Computed values

Cu2NpCl6 (#14)
functional: r²SCAN+U+rVV10
formation energy relative to the convex hull: 0.0 meV per atom
theoretical density: 4.43 g/cm³
ΔHf (incl. SOC): -1.496 eV atom⁻¹